DFT-PBEsol gives TiNiSb (P6_3mc, No. 186) a lowest optical phonon frequency at Γ (imaginary shown as negative) of 102.8 cm-1, a phonon-induced electrical resistivity parallel to the basal plane at 300 K of 159.9 μΩ·cm, a phonon-limited resistivity along the c axis at 300 K of 25.35 μΩ·cm, an electron-phonon coupling parameter of 0.246 and an electronic mean free path ℓ at 300 K of 4.554 nm. DFT (r2SCAN) gives SmOF (Pnma, No. 62) an average QTAIM atomic volume of Sm of 14.8 Å3, an average QTAIM atomic volume of O of 12.4 Å3 and an average QTAIM atomic volume of F of 12.5 Å3. PET-MAD-S 1.6+D3(BJ) (machine-learned potential) gives Al2Ga2TeSe2S (Pm) a mean atomic volume of 25.5 A^3/atom. r2SCAN+rVV10 predicts that Na3Sr3GaAs4 (P63mc) has a gallium 4s occupation number per atom of 1.1, an occupied Ga 4s band centre relative to the VBM of -6.98 eV, a gallium 4p occupation number per atom of 2.1, an arsenic 4s occupation number per atom of 1.7, an occupied As 4s band centre relative to the VBM of -9.80 eV and an arsenic 4p occupation number per atom of 4.6. hybrid DFT (HSE06) predicts that a neutral Te vacancy (site 2 of 6) in a sheet of InGa2Te3 (36-atom cell) (remark: doubtful) has an EA of 3.57 eV. DFT-PBEsol gives the (010) surface of Na3BrI2 (Immm) (9.4 Å film) a specific surface energy of 0.12 J/m². r2SCAN+rVV10 gives Pb6WO6(BO3)2 (Cmcm) an electron effective mass m_n* (density of states) of 1.2 m0, a conduction band effective density of states N_c at 300 K of 3.2e+19 cm^-3, an energy separation between the two lowest conduction bands of 0.17 eV, an effective mass of holes of 1.0 m0, a m_dh* of 1.2 m0 and an effective density of states at the valence band edge at 300 K of 3.2e+19 cm^-3. r2SCAN+rVV10 predicts that Na4Au2BiSb (Amm2) has an effective mass of electrons of 0.24 m0. DFT (r2SCAN) predicts that LiCu2Se2 (P-3m1, No. 164) has a perceptual lightness L* of 39, a CIELAB a* of 10, a b* of -10 and a CIELAB chroma C* of 14. HSEsol gives Cr4Ti5GeO18 (P-1, No. 2) (remark: without LO-TO splitting) a highest Γ-point phonon frequency of 830 cm-1. DFT (r2SCAN) predicts that Sr2Mg(BO3)2 (C2/m) (at 300 K) has a median phonon MFP for thermal transport of 20 nm, a median speed of heat-carrying phonons of 3.2 km/s and a median relaxation time τ of the heat carriers of 4.8 ps. r2SCAN+U predicts that Ac2MgMnO6 (Fm-3m, No. 225) has an average Bader charge of Mg of 1.75 e, an average Bader charge of Mn of 2.00 e, an average Bader charge of Ac of 2.28 e and an average Bader charge of O of -1.39 e. DFT (r2SCAN) gives TiP2S6 (P4_2/m, No. 84) an electron effective mass m_n* (density of states) of 1.9 m0, a conduction band effective density of states N_c at 300 K of 6.7e+19 cm^-3, an energy separation between the two lowest conduction bands of 0.11 eV, an effective mass of holes of 0.78 m0, a m_dh* of 3.1 m0 and an effective density of states at the valence band edge at 300 K of 1.4e+20 cm^-3. rev-vdW-DF2 predicts that CaAu2Al (R-3m, No. 166) (remark: doubtful: it includes the strain energy of another functional's geometry) has a formation energy of -0.64 eV per atom. DFT (r2SCAN) gives Ti2Mn2Co2GeSi (P-4m2, No. 115) an unsigned quadrupole coupling constant (QCC) of Co of 3.29 MHz, a highest ν_NQR(Co) of 0.667 MHz, a zz component of the Ge electric-field-gradient tensor in its principal axis system of 0.125 ×10²¹ V/m², a Ge-site field-gradient asymmetry parameter of 0.00, an unsigned quadrupole coupling constant (QCC) of Ge of 0.594 MHz and a highest ν_NQR(Ge) of 0.099 MHz. DFT (r2SCAN) predicts that CaLaCu2O5 (P4/mmm, No. 123) has a d ln μ/d ln V of the magnetic moment μ of 0.88 and a bulk modulus of 141 GPa. DFT (r2SCAN) predicts that RuOF3 (P2_12_12_1, No. 19) (at 600 K) has a phononic part of the thermal conductivity for heat flow along the crystallographic a axis of 1.5 W/m·K, a lattice thermal conductivity κ_l in the b direction of 2.9 W/m·K and a lattice thermal conductivity along the c axis of 1.8 W/m·K. r2SCAN+rVV10 with HSE06 band edges predicts that the Ir (111)/La2SiO5 (−101) interface has a Schottky barrier height for electrons of 3.51 eV. vdW-DF-cx predicts that C20H20F6O4PS12 (P-1, No. 2) (+0.75% uniaxial strain along [010]) has a DOS within ~0.4 eV of E_F of 0.069 states/eV per atom. r2SCAN+rVV10 gives HgIn4As4Se (R3m, No. 160) a zz component of the Se electric-field-gradient tensor in its principal axis system of 7.42 ×10²¹ V/m² and a Se-site field-gradient asymmetry parameter of 0.00. PET-OMAD-S (machine-learned potential) predicts that Mg3Sn2Te5 (C2/m, No. 12) has an arithmetic mean of the Voigt and Reuss shear moduli of 26.61 GPa, a Hill Young's modulus E_H of 66.75 GPa, a Poisson's ratio (Voigt–Reuss–Hill average) of 0.254, a polycrystalline longitudinal elastic wave velocity v_l of 3.778 km/s, a shear sound speed (polycrystalline) of 2.169 km/s and a Debye temperature from elastic constants of 236.7 K. r2SCAN+rVV10 predicts that CsK3Te2 (Pmc2_1, No. 26) has a zz component of the Cs electric-field-gradient tensor in its principal axis system of 5.84 ×10²¹ V/m², a Cs-site field-gradient asymmetry parameter of 0.08, an unsigned quadrupole coupling constant (QCC) of Cs of 0.484 MHz and a highest ν_NQR(Cs) of 0.104 MHz. DFT (r2SCAN) gives LaRhPb (P-62m, No. 189) a zz component of the La electric-field-gradient tensor in its principal axis system of 5.32 ×10²¹ V/m², a La-site field-gradient asymmetry parameter of 0.91, an unsigned quadrupole coupling constant (QCC) of La of 26.5 MHz, a highest ν_NQR(La) of 5.17 MHz, a zz component of the Pb electric-field-gradient tensor in its principal axis system of 18.2 ×10²¹ V/m² and a Pb-site field-gradient asymmetry parameter of 0.81. DFT (r2SCAN) predicts that SrPdIrO6 (P-31c, No. 163) (at 600 K) has a lattice component of thermal conductivity (κ_l) of 3.1 W/m·K, a lattice thermal conductivity κ_l in the absence of isotopic disorder of 3.1 W/m·K, a lattice thermal conductivity at a grain size of 100 nm of 2.6 W/m·K, a lattice thermal diffusivity α_L of 1.1 mm²/s, a C_V of 2.74 MJ/(m³ K) and a heat-capacity-weighted mean anharmonic linewidth relative to frequency (%) of 2.2.